DFT results

r2SCAN+SOC predicts that ZrTaGa in Imma has a cell volume V (Z = 4) of 225.1 Å³ and a volume per atom of 18.76 Å³. r2SCAN+U predicts that GdLiMg2Mo6O16 in P3m1 has a cell volume V (Z = 1) of 326.0 Å³. BLYP predicts that Ta2CN in P-6m2 has a cell volume V of 46.46 Å³ and a number of formula units Z of 1. DFT (PBE) gives alpha-GaN a cell volume V of 47.06 Å³ and a number of atoms in the cell of 4. PET-OMAD-S (machine-learned potential) gives In2N4ScY in Pm a cell volume V of 125.1 Å³ and a number of atoms in the cell of 8. r2SCAN+D3(BJ)-ATM predicts that Cu4NbTi in Immm has a cell volume V (12 atoms) of 157.0 Å³. MACE-MPA-0 (machine-learned potential) gives Bi3SbSc6Te2 in C2 a cell volume V (24 atoms) of 636.0 Å³ and a volume per atom of 26.50 Å³. LAK predicts that Cs2Mg2Si2O7 in P-31m has a cell volume V of 171.4 Å³ and a number of atoms in the cell of 13. DFT (PBEsol) predicts that Mo2NbTa8Ti in P-1 has a cell volume V of 205.4 Å³, a number of atoms in the cell of 12 and a volume per atom of 17.12 Å³. r2SCAN+rVV10 predicts that Be2I8KNa3 in Pmc2_1 has a cell volume V of 1028 Å³, a number of formula units Z of 2 and a volume per atom of 36.72 Å³. r2SCAN+rVV10 gives F3MgNa in Pnma a cell volume V of 219.4 Å³, a number of formula units Z of 4 and a volume per atom of 10.97 Å³. PET-MAD-S 1.6 (machine-learned potential) predicts that BiHgKSr in F-43m has a cell volume V (Z = 4) of 559.7 Å³. vdW-DF-cx predicts that Br7ClNb2 in Cm has a cell volume V of 534.0 Å³ and a number of atoms in the cell of 20. PET-OMat-S (machine-learned potential) gives In2GaAlAs2P2 in Pmm2 a cell volume V of 399.1 Å³, a number of formula units Z of 2 and a volume per atom of 24.95 Å³. HSE06 hybrid DFT gives BiGa16In7N24 in Pm a cell volume V (Z = 1) of 611.0 Å³. r2SCAN meta-GGA predicts that Zr2AuGa2 in P4/mbm has a cell volume V (Z = 2) of 183.9 Å³ and a volume per atom of 18.39 Å³. r2SCAN+rVV10 gives AuGa3Ni4 in P4/mmm a cell volume V of 98.44 Å³, a number of formula units Z of 1 and a volume per atom of 12.30 Å³. DFT (PBE) gives sphalerite-type CdSe a cell volume V (Z = 4) of 238.0 Å³ and a volume per atom of 29.75 Å³. rev-vdW-DF2 gives AuGaSe2 in Cc a cell volume V (Z = 4) of 388.0 Å³ and a volume per atom of 24.25 Å³. HISS predicts that Ge3Pu in Pm-3m (remark: not the ground state) has a cell volume V of 76.95 Å³ and a number of formula units Z of 1. r2SCAN meta-GGA gives MnN5Y4 in Cmcm a cell volume V (40 atoms) of 544.8 Å³. r2SCAN meta-GGA gives InLaO4Sr in C2/m a cell volume V of 432.0 Å³ and a number of formula units Z of 4. DFT-LDA gives InNiSb in F-43m a cell volume V of 229.8 Å³ and a number of atoms in the cell of 12. optB86b-vdW gives c-O2Zr a cell volume V of 132.0 Å³ and a number of atoms in the cell of 12. DFT (PBEsol) gives Co2Ge4Ni2Ti3Zr in Pm a cell volume V (12 atoms) of 166.4 Å³. r2SCAN meta-GGA gives Hf23N12Ti in Pmm2 a cell volume V of 549.0 Å³ and a number of formula units Z of 1. DFT (PBE) predicts that RhAl in R-3m has a cell volume V (hexagonal axes) of 81.82 Å³ and a number of atoms in the cell of 6. r2SCAN meta-GGA gives Cd4HgSe5 in I-4m2 a cell volume V (20 atoms) of 581.3 Å³. r2SCAN meta-GGA predicts that Nb2(PO4)3 in C2/c has a cell volume V (68 atoms) of 984.0 Å³. r2SCAN meta-GGA gives Lu6Cu2ZnAg3 in I4mm a cell volume V (Z = 2) of 501.1 Å³. r2SCAN meta-GGA gives Ir3W in Pm-3m a cell volume V (4 atoms) of 57.95 Å³. rev-vdW-DF2 predicts that Pb2S3Se5Sn6 in Cm has a cell volume V of 851.1 Å³ and a number of formula units Z of 2.